Task: estimate the rev-vdW-DF2 result for B₂NP (Pmm2, no. 25) (at 1 GPa).
Answer: largest B–ligand distance in the first coordination shell 1.554 Å and ΔV/V -3.278 %

Task: estimate the PBEsol result for CrB-type NbB (+1% uniaxial strain along [010]).
Answer: largest B–ligand distance in the first coordination shell 1.874 Å and average transverse strain -0.191 %